{"compound": "Ba3MoN3", "space_group": "No. 176", "method": "r2SCAN+rVV10", "average volume per atom [Å^3/atom]": 24.0}